In2PN in P-4m2 by GGA-PBEsol → direction-averaged CLTE at 300 K 4.762 10⁻⁶/K, Grüneisen coefficient at a temperature of 300 K 0.730, isobaric heat capacity at 300 K 86.44 J/(mol K), third-law entropy at 298.15 K 113.80 J/(mol K)